Calculated properties

1. TaTlRb2S4 (space group I-4): r2SCAN+rVV10 mean Bader basin volume V_Bader of Rb 30.8 Å3, mean Bader basin volume V_Bader of Tl 35.6 Å3, mean Bader basin volume V_Bader of Ta 14.9 Å3, mean Bader basin volume V_Bader of S 38.4 Å3
2. NiCo10Fe (space group Pmm2): r2SCAN magnetization M 1.71 μB per atom
3. BeAu on Ge(110): r2SCAN areal energy density of the interface 0.85 J/m²
4. ScSbO4 (space group P2_1/c), at a temperature of 300 K: r2SCAN force from third-order IFCs as % of that from second-order IFCs at classical thermal displacements 13, percentage share of four-phonon interactions in the scattering of heat-conducting phonons 3, off-diagonal contribution to lattice thermal conductivity in percent 2
5. Pt3FeO8 (space group P6_3mc): r2SCAN principal EFG component Vzz at the Fe site 0.05 ×10²¹ V/m², EFG asymmetry parameter η at the Fe site 0.00
6. PdAgLiCl6 (space group P4_2nm): r2SCAN 4d-projected electron count per Ag site in the occupied bands 9.7, VBM-referenced center of mass of the occupied Ag 4d partial DOS -2.35 eV, 4d-projected electron count per Pd site in the occupied bands 8.3, VBM-referenced center of mass of the occupied Pd 4d partial DOS -3.78 eV, 3p-projected electron count per Cl site in the occupied bands 5.4, VBM-referenced center of mass of the occupied Cl 3p partial DOS -2.40 eV
7. In4NP2Sb (space group Pm): r2SCAN mean first-shell distance ⟨R⟩ for the In site 2.427 Å
8. Sc4C5 (space group Pbam), (1 1 0) surface plane: r2SCAN work function Φ 3.87 eV